Q: What does r²SCAN give for PbRe2O6 [R-3m, rhombohedral]?
A: The in-plane strain for the best simple symmetry-conserving match to (111)-oriented SrTiO3 is 5.67 %.